DFT results

When CsAl(SO4)2 (space group P-3m1) is calculated with r2SCAN, the energy above hull (E_hull) is 31 meV/atom, the E_coh is 4.77 eV atom⁻¹ and the mass density is 3.15 g/cm3.
We ran r²SCAN+U on BaCu2Si2O7 (space group Pnma) and found that its energy above hull (E_hull) is 0.0 meV/atom and its mass density is 4.59 g/cm3.
When YFeGe2O7 (space group C2/m) is calculated with r²SCAN+U, the energy above hull (E_hull) is 24 meV/atom and the mass density is 4.90 g/cm3.
We ran r²SCAN+rVV10 on BaAlPbH (space group P3m1) and found that its energy above hull (E_hull) is 0.0 meV/atom, its E_coh is 3.41 eV atom⁻¹, its mass density is 6.24 g/cm3 and its ΔH_f (incl. SOC) is -0.565 eV atom⁻¹.
We ran r²SCAN+rVV10 on Li3AuI4 (space group Pmn21) and found that its energy above hull (E_hull) is 66 meV/atom, its E_coh is 2.78 eV atom⁻¹, its mass density is 4.70 g/cm3 and its ΔH_f (incl. SOC) is -0.948 eV atom⁻¹.
We ran r²SCAN+rVV10 on CsPmIn2Br6 (space group R3) (remark: 4f levels left out) and found that its energy above hull (E_hull) is 76 meV/atom and its mass density is 4.25 g/cm3.
When CaInF5 (space group Immm) is calculated with r2SCAN, the energy above hull (E_hull) is 65 meV/atom, the E_coh is 4.63 eV atom⁻¹ and the mass density is 3.55 g/cm3.
When C13H12O4 (space group P21) is calculated with r²SCAN+rVV10, the energy above hull (E_hull) is 225 meV/atom, the E_coh is 5.08 eV atom⁻¹ and the mass density is 1.51 g/cm3.
When C4H6N8S2 (space group P21/c) is calculated with r²SCAN+rVV10, the energy above hull (E_hull) is 337 meV/atom, the E_coh is 4.31 eV atom⁻¹ and the mass density is 1.76 g/cm3.
We ran r²SCAN+rVV10 on Sc3GaTe6 (space group Cmc21) and found that its energy above hull (E_hull) is 108 meV/atom, its E_coh is 4.14 eV atom⁻¹, its mass density is 5.59 g/cm3 and its ΔH_f (incl. SOC) is -1.064 eV atom⁻¹.
We ran r2SCAN on Sr2CePuN4 (space group P2/m) and found that its energy above hull (E_hull) is 8 meV/atom, its E_coh is 5.10 eV atom⁻¹, its mass density is 7.59 g/cm3 and its ΔH_f (incl. SOC) is -1.376 eV atom⁻¹.
We ran r2SCAN on YPS4 (space group I41/acd) and found that its energy above hull (E_hull) is 0.0 meV/atom, its E_coh is 4.44 eV atom⁻¹ and its mass density is 2.99 g/cm3.